Simulation summary

* Ag3As2O8 in P1, no. 1: r2SCAN meta-GGA electron mass (at 15° from [101]) 2.7 m_e, electron mass (at 16° from [10−1]) 3.7 m_e, electron mass (at 2° from b) 11 m_e
* C16H12Cl2N2S3 in C2/c: r2SCAN+rVV10 electron mass (along c) 1.6 m_e, electron mass (along b) 1.7 m_e
* PuSc6O12 in R-3, no. 148: r2SCAN meta-GGA electron mass (in the ab plane) 42 m_e, electron mass (along c) 29 m_e
* In3I2Cl in I4/mmm, no. 139: r2SCAN+rVV10 electron mass (in the ab plane) 0.47 m_e, electron mass (along c) 0.37 m_e
* Cs2NpB2O7 in C2/c: r2SCAN meta-GGA electron mass (along b) 6.2 m_e, electron mass (along [101]) 24 m_e
* LiZnAsO4 in R3: r2SCAN meta-GGA electron mass (in the ab plane) 0.47 m_e, electron mass (along c) 0.45 m_e
* As2Se2S in R3m, no. 160: r2SCAN+rVV10 electron mass (in the ab plane) 0.16 m_e, electron mass (along c) 0.86 m_e
* Zn2SiO4 in R-3, no. 148: r2SCAN meta-GGA electron mass (in the ab plane) 0.40 m_e, electron mass (along c) 0.38 m_e
* MnNiCl4 in P2/m, no. 10: r2SCAN+U+rVV10 electron mass (along b) 2.8 m_e, electron mass (along a) 5.1 m_e
* NpMgNa2Se4 in P2/m, no. 10: r2SCAN meta-GGA electron mass (along b) 3.5 m_e, electron mass (at 2° from c) 13 m_e
* C7H6ClN5Zn in Cc, no. 9: r2SCAN+rVV10 electron mass (at 4° from the normal to the ab plane) 1.6 m_e, electron mass (at 4° from a) 8.9 m_e
* C28H30N4O2S2 in P-1, no. 2: r2SCAN+rVV10 electron mass (at 13° from the normal to the ab plane) 0.79 m_e, electron mass (at 10° from a) 7.0 m_e, electron mass (at 2° from the normal to the ac plane) 26 m_e
* Pa2Y2Se7 in Imm2, no. 44: r2SCAN meta-GGA electron mass (along a) 1.1 m_e, electron mass (along c) 3.6 m_e, electron mass (along b) 12 m_e
* RaLi4As2 in R-3m, no. 166: r2SCAN meta-GGA electron mass (in the ab plane) 0.46 m_e, electron mass (along c) 0.33 m_e
* NaAgHgBr4 in Imma: r2SCAN+rVV10 electron mass (along b) 0.26 m_e, electron mass (along c) 0.27 m_e, electron mass (along a) 0.29 m_e
* Sn2TeSe6 in C2/m, no. 12: r2SCAN+rVV10 electron mass (at 14° from the normal to the bc plane) 0.19 m_e, electron mass (along b) 0.63 m_e, electron mass (at 14° from c) 0.72 m_e